{"compound": "LuBS3", "space_group": "C2/m", "method": "PET-OMAD-S (machine-learned potential)", "unit cell volume (Z = 4) [Å³]": 339.3}
{"compound": "Ag₂RhCu intermetallic", "space_group": "P4mm, #99", "method": "optB88-vdW", "unit cell volume [Å³]": 61.19, "number of formula units Z": 1, "volume per atom [Å³]": 15.30}
{"compound": "Ag₃Pd₃InSb (silver palladium indium antimonide)", "space_group": "Imm2, #44", "method": "DFT (r2SCAN)", "unit cell volume [Å³]": 280.7, "number of formula units Z": 2}
{"compound": "IrPdB (iridium palladium boride)", "space_group": "Fdd2, #43", "method": "DFT (r2SCAN)", "unit cell volume [Å³]": 594.7, "number of atoms in the cell": 48}
{"compound": "KSc₃In₂Se₆ (potassium scandium indium selenide)", "space_group": "Cmcm, #63", "method": "DFT (r2SCAN)", "unit cell volume [Å³]": 1232, "number of formula units Z": 4}
{"compound": "CsRb₂As (cesium rubidium arsenide)", "space_group": "Fm-3m, #225", "method": "DFT-PBEsol", "unit cell volume [Å³]": 605.7, "number of formula units Z": 4}
{"compound": "Re₂O₇ (rhenium oxide)", "space_group": "P2₁2₁2₁, #19", "method": "r²SCANh", "unit cell volume [Å³]": 1056, "number of atoms in the cell": 72}
{"compound": "Al₃As₂InN₂", "space_group": "Cm, #8", "method": "DFT-PBEsol", "unit cell volume (16 atoms) [Å³]": 266.1, "volume per atom [Å³]": 16.63}
{"compound": "Tl₂Hg₅Te₈ (thallium mercury telluride)", "space_group": "I-4m2, #119", "method": "r²SCAN+rVV10", "unit cell volume (30 atoms) [Å³]": 1058}
{"compound": "Ge₂Sb₂SeTe₄", "space_group": "Cm, #8", "method": "MACE-MPA-0 (machine-learned potential)", "unit cell volume (18 atoms) [Å³]": 575.8, "volume per atom [Å³]": 31.99}
{"compound": "isoferroplatinum (FePt₃)", "method": "DFT-PBE", "unit cell volume (Z = 1) [Å³]": 59.56, "volume per atom [Å³]": 14.89}
{"compound": "HfPdMn", "space_group": "I4mm", "method": "DFT (r2SCAN)", "unit cell volume (6 atoms) [Å³]": 101.6}
{"compound": "Ti₄CuGa₅ intermetallic", "space_group": "P4/mmm, #123", "method": "DFT (r2SCAN)", "unit cell volume [Å³]": 149.7, "number of formula units Z": 1}
{"compound": "MgTi₂H₇ (magnesium titanium hydride)", "space_group": "Immm, #71", "method": "DFT (r2SCAN)", "unit cell volume (Z = 2) [Å³]": 137.8}
{"compound": "RaMoF₆ (radium molybdenum fluoride)", "space_group": "R-3m, #166", "method": "DFT-PBEsol", "unit cell volume (hexagonal axes) [Å³]": 371.2, "number of formula units Z": 3}
{"compound": "AgCd₂AlS₄ (silver cadmium aluminum sulfide)", "space_group": "I-42m, #121", "method": "DFT (r2SCAN)", "unit cell volume (16 atoms) [Å³]": 372.2, "volume per atom [Å³]": 23.26}
{"compound": "AlNaS₃SeZn₂", "space_group": "Cm, #8", "method": "hybrid DFT (HSE06)", "unit cell volume [Å³]": 353.5, "number of atoms in the cell": 16}
{"compound": "PtS₃SeSn", "space_group": "Cm, #8", "method": "r²SCAN+D3(BJ)", "unit cell volume [Å³]": 265.9, "number of atoms in the cell": 12, "volume per atom [Å³]": 22.16}
{"compound": "Sc₆Sn₂N (scandium tin nitride)", "space_group": "Fm-3m, #225", "method": "DFT (r2SCAN)", "unit cell volume (Z = 4) [Å³]": 723.6}
{"compound": "GaAl₂P₃ (gallium aluminum phosphide)", "space_group": "P3m1, #156", "method": "PET-MAD-S 1.6 (machine-learned potential)", "unit cell volume [Å³]": 122.6, "number of formula units Z": 1}
{"compound": "Au2Cu3", "space_group": "I4/mmm", "method": "EAM (force field)", "unit cell volume (10 atoms) [Å³]": 139.2, "volume per atom [Å³]": 13.92}
{"compound": "AlBGa₂N₄", "space_group": "P-42m, #111", "method": "DFT-PBEsol", "unit cell volume [Å³]": 76.59, "number of formula units Z": 1, "volume per atom [Å³]": 9.574}
{"compound": "Hg₃Zn₂S₅ (mercury zinc sulfide)", "space_group": "Cm, #8", "method": "hybrid DFT (HSE06)", "unit cell volume [Å³]": 468.0, "number of formula units Z": 2}
{"compound": "Y6LaSbO12", "space_group": "R-3", "method": "DFT (r2SCAN)", "unit cell volume (hexagonal axes) [Å³]": 929.5, "number of formula units Z": 3, "volume per atom [Å³]": 15.49}